{"compound": "CeNi2Ge2", "space_group": "I4/mmm, no. 139", "method": "r2SCAN", "magnitude of e²qQ/h at the Ge site [MHz]": 40.1, "highest nuclear quadrupole resonance frequency of germanium [MHz]": 6.68}
{"compound": "GaBP2", "space_group": "P-4m2", "method": "r2SCAN+rVV10", "computed direct band gap [eV]": 0.966}
{"compound": "MgNi3C", "space_group": "Pm-3m, no. 221", "method": "r2SCAN", "heat of formation [eV/atom]": -0.11}
{"compound": "NiCu2Zn6", "space_group": "P-3m1, no. 164", "method": "r2SCAN", "electronic density of states at the Fermi level N(E_F) [per eV per atom]": 0.22}
{"compound": "TiTaGe2Sb2 (100) surface", "space_group": "P4mm, no. 99", "system": "top layer a half-occupied layer of TiGeSb, then TaGeSb", "method": "r2SCAN", "work function φ [eV]": 4.45}
{"compound": "barium metasilicate", "space_group": "P212121, no. 19", "method": "r2SCAN", "thermal pressure coefficient along the a axis at 300 K [MPa/K]": 2.7, "∂P_b/∂T at constant strain at 300 K [MPa/K]": 2.7, "∂P_c/∂T at constant strain at 300 K [MPa/K]": 1.4}
{"compound": "Y8NiAg2", "space_group": "C2/m, no. 12", "method": "r2SCAN", "main component V_zz of the EFG tensor at Ni [×10²¹ V/m²]": -2.97, "EFG asymmetry parameter η at the Ni site": 0.76, "magnitude of e²qQ/h at the Ni site [MHz]": 11.6, "highest nuclear quadrupole resonance frequency of nickel [MHz]": 6.35, "main component V_zz of the EFG tensor at Ag [×10²¹ V/m²]": -9.69, "EFG asymmetry parameter η at the Ag site": 0.54}
{"compound": "Au2InSn", "space_group": "P-6m2", "system": "1 + 1 superlattice", "method": "WC", "DOS within ~0.4 eV of E_F [states/eV per atom]": 0.332, "highest Γ-point phonon frequency of the simulation cell [cm-1]": 158.8}
{"compound": "LaMoN3", "space_group": "R3c", "method": "r2SCAN", "conduction-band effective mass [m₀]": 0.82}
{"compound": "NaLi2VF6", "space_group": "R3, no. 146", "method": "r2SCAN+U", "distance to the convex hull [meV per atom]": 24, "D_calc [g/cm^3]": 3.06}
{"compound": "Fe4ZnGaC2", "space_group": "P-6m2, no. 187", "method": "r2SCAN", "Fe 3d orbital occupancy per atom": 6.7, "normalized first moment of the occupied Fe 3d projected density of states about E_F [eV]": -2.77, "Zn 3d orbital occupancy per atom": 10, "normalized first moment of the occupied Zn 3d projected density of states about E_F [eV]": -7.24, "Ga 4s orbital occupancy per atom": 1.1, "normalized first moment of the occupied Ga 4s projected density of states about E_F [eV]": -7.29}
{"compound": "Mo2TaNbC4", "space_group": "Pmm2, no. 25", "system": "on the lattice of Ti2TaNbC4", "method": "PBEsol", "⟨d_NN⟩ [angstrom]": 2.177, "average distance from the Mo site to its 6 nearest neighbors [angstrom]": 2.181}